When HfZrTiNi4As4 (Pm) is calculated with r2SCAN meta-GGA, the elastic modulus c44 is 85.5 GPa, the elastic modulus c55 is 66.1 GPa, the elastic modulus c66 is 77.9 GPa, the elastic modulus c15 is 7.1 GPa, the elastic modulus c25 is 0.7 GPa and the elastic modulus c35 is 8.6 GPa.
When AlCr4Mo (F-43m) is calculated with r2SCAN meta-GGA, the elastic modulus c11 is 363 GPa, the elastic modulus c12 is 178 GPa and the elastic modulus c44 is 116 GPa.
When Mg3ZnO4 (Pmmm) is calculated with r2SCAN meta-GGA, the elastic modulus c11 is 344 GPa, the elastic modulus c12 is 110 GPa, the elastic modulus c13 is 64.1 GPa, the elastic modulus c22 is 297 GPa, the elastic modulus c23 is 112 GPa and the elastic modulus c33 is 342 GPa.
We ran r2SCAN meta-GGA on FeCrGe2 (P21) and found that its elastic modulus c46 is 2.6 GPa.
When CaMg5(CO3)(PO4)3(OH) (P-1) is calculated with r2SCAN+rVV10, the elastic modulus c24 is -3.0 GPa, the elastic modulus c25 is -8.6 GPa, the elastic modulus c26 is 5.9 GPa, the elastic modulus c34 is -15.0 GPa, the elastic modulus c35 is 2.1 GPa and the elastic modulus c36 is 6.4 GPa.
When Bi2Au3K2Cs (R-3m) is calculated with r2SCAN+rVV10, the elastic modulus c11 is 33.9 GPa, the elastic modulus c12 is 15.5 GPa, the elastic modulus c13 is 16.4 GPa, the elastic modulus c33 is 40.2 GPa, the elastic modulus c44 is 16.2 GPa and the elastic modulus c14 is -2.4 GPa.
We ran r2SCAN meta-GGA on MoNa4O2N2 (P-1) and found that its elastic modulus c24 is 9.9 GPa, its elastic modulus c25 is -0.2 GPa, its elastic modulus c26 is 3.8 GPa, its elastic modulus c34 is 0.6 GPa, its elastic modulus c35 is -13.3 GPa and its elastic modulus c36 is 4.5 GPa.
When Sn9YCa2 (P4/mmm) is calculated with r2SCAN meta-GGA, the elastic modulus c11 is 80.1 GPa, the elastic modulus c12 is 41.0 GPa, the elastic modulus c13 is 41.1 GPa, the elastic modulus c33 is 80.6 GPa, the elastic modulus c44 is 31.6 GPa and the elastic modulus c66 is 30.2 GPa.
We ran r2SCAN meta-GGA on NiPtGe2 (P21/m) and found that its elastic modulus c46 is -8.5 GPa.
When AgCu3Sr2As4 (P-4m2) is calculated with r2SCAN meta-GGA, the elastic modulus c11 is 110 GPa, the elastic modulus c12 is 58.8 GPa, the elastic modulus c13 is 64.8 GPa, the elastic modulus c33 is 116 GPa, the elastic modulus c44 is 43.5 GPa and the elastic modulus c66 is 27.0 GPa.
We ran r2SCAN meta-GGA on Nb4MgO10 (P1) and found that its elastic modulus c45 is -1.9 GPa, its elastic modulus c46 is 6.6 GPa and its elastic modulus c56 is 10.3 GPa.
When In4As3P (Pmm2) is calculated with r2SCAN+rVV10 and r2SCAN, the elastic modulus c11 is 109 GPa, the elastic modulus c12 is 28.9 GPa, the elastic modulus c13 is 50.0 GPa, the elastic modulus c22 is 109 GPa, the elastic modulus c23 is 50.0 GPa and the elastic modulus c33 is 88.3 GPa.
When InBi4Te7 (P-3m1) is calculated with r2SCAN+rVV10, the elastic modulus c11 is 63.1 GPa, the elastic modulus c12 is 25.9 GPa, the elastic modulus c13 is 20.6 GPa, the elastic modulus c33 is 36.9 GPa, the elastic modulus c44 is 20.2 GPa and the elastic modulus c14 is 9.6 GPa.
When PaK6O6 (R-3) is calculated with r2SCAN meta-GGA, the elastic modulus c11 is 64.2 GPa, the elastic modulus c12 is 23.0 GPa, the elastic modulus c13 is 20.7 GPa, the elastic modulus c33 is 21.5 GPa, the elastic modulus c44 is 26.3 GPa and the elastic modulus c14 is 5.1 GPa.
When La2Rh4SnSb3 (P-4m2) is calculated with r2SCAN meta-GGA, the elastic modulus c11 is 179 GPa, the elastic modulus c12 is 76.2 GPa, the elastic modulus c13 is 105 GPa, the elastic modulus c33 is 181 GPa, the elastic modulus c44 is 45.6 GPa and the elastic modulus c66 is 33.9 GPa.
We ran r2SCAN meta-GGA on Cu2B2SeS3 (C2) and found that its elastic modulus c46 is -5.5 GPa.
When ErCuTe2O6Br (P21/c) is calculated with r2SCAN meta-GGA, the elastic modulus c46 is -6.6 GPa.
When Ca2ZnF6 (P21/c) is calculated with r2SCAN meta-GGA, the elastic modulus c11 is 80.1 GPa, the elastic modulus c12 is 46.1 GPa, the elastic modulus c13 is 7.6 GPa, the elastic modulus c22 is 96.1 GPa, the elastic modulus c23 is 33.2 GPa and the elastic modulus c33 is 48.9 GPa.
When GaMg14Ca (Amm2) is calculated with r2SCAN meta-GGA, the elastic modulus c44 is 7.6 GPa, the elastic modulus c55 is 18.3 GPa and the elastic modulus c66 is 13.6 GPa.
We ran r2SCAN meta-GGA on Ga6NiLa2 (Fm-3m) and found that its elastic modulus c11 is 156 GPa, its elastic modulus c12 is 44.8 GPa and its elastic modulus c44 is 35.2 GPa.
When C13H7Cl2FO2 (P21) is calculated with r2SCAN+rVV10, the elastic modulus c44 is 4.4 GPa, the elastic modulus c55 is 10.6 GPa, the elastic modulus c66 is 4.3 GPa, the elastic modulus c15 is -8.3 GPa, the elastic modulus c25 is 0.1 GPa and the elastic modulus c35 is 2.5 GPa.
When C20H12CuN2O4 (C2/c) is calculated with r2SCAN+rVV10, the elastic modulus c44 is 1.7 GPa, the elastic modulus c55 is 1.6 GPa, the elastic modulus c66 is 28.3 GPa, the elastic modulus c15 is -1.7 GPa, the elastic modulus c25 is -1.5 GPa and the elastic modulus c35 is -1.2 GPa.
When Zn2Pd2Mg7 (C2/m) is calculated with r2SCAN meta-GGA, the elastic modulus c11 is 119 GPa, the elastic modulus c12 is 45.6 GPa, the elastic modulus c13 is 26.7 GPa, the elastic modulus c22 is 101 GPa, the elastic modulus c23 is 46.3 GPa and the elastic modulus c33 is 126 GPa.
We ran r2SCAN meta-GGA on Cu3SiSeS3 (Cm) and found that its elastic modulus c44 is 45.1 GPa, its elastic modulus c55 is 45.4 GPa, its elastic modulus c66 is 17.9 GPa, its elastic modulus c15 is -0.7 GPa, its elastic modulus c25 is -0.8 GPa and its elastic modulus c35 is -2.0 GPa.
We ran r2SCAN meta-GGA on In6Au2Pd (Immm) and found that its elastic modulus c44 is 29.4 GPa, its elastic modulus c55 is 21.7 GPa and its elastic modulus c66 is 29.8 GPa.
We ran r2SCAN meta-GGA on InCu2BSe4 (I-4) and found that its elastic modulus c11 is 103 GPa, its elastic modulus c12 is 56.7 GPa, its elastic modulus c13 is 62.4 GPa, its elastic modulus c33 is 106 GPa, its elastic modulus c44 is 42.6 GPa and its elastic modulus c66 is 40.8 GPa.
We ran r2SCAN+rVV10 on C5H6NO7V3 (P21) and found that its elastic modulus c44 is 13.2 GPa, its elastic modulus c55 is 6.4 GPa, its elastic modulus c66 is 21.5 GPa, its elastic modulus c15 is -5.7 GPa, its elastic modulus c25 is -6.2 GPa and its elastic modulus c35 is -7.9 GPa.
We ran r2SCAN+rVV10 on Ca2SiSe4 (Pnma) and found that its elastic modulus c44 is 20.1 GPa, its elastic modulus c55 is 19.4 GPa and its elastic modulus c66 is 14.4 GPa.
We ran r2SCAN meta-GGA on La2IrGa2 (C2/m) and found that its elastic modulus c44 is 24.3 GPa, its elastic modulus c55 is 27.0 GPa, its elastic modulus c66 is 12.1 GPa, its elastic modulus c15 is 1.7 GPa, its elastic modulus c25 is 8.8 GPa and its elastic modulus c35 is 3.0 GPa.
When Ti2O3F (Pnnm) is calculated with r2SCAN+U, the elastic modulus c44 is 109 GPa, the elastic modulus c55 is 98.3 GPa and the elastic modulus c66 is 216 GPa.
We ran r2SCAN+rVV10 and r2SCAN on Zn3CdTe4 (P-43m) and found that its elastic modulus c11 is 67.4 GPa, its elastic modulus c12 is 40.6 GPa and its elastic modulus c44 is 28.4 GPa.
We ran r2SCAN meta-GGA on BeZnS2 (Pmc21) and found that its elastic modulus c11 is 150 GPa, its elastic modulus c12 is 57.3 GPa, its elastic modulus c13 is 40.9 GPa, its elastic modulus c22 is 159 GPa, its elastic modulus c23 is 44.9 GPa and its elastic modulus c33 is 187 GPa.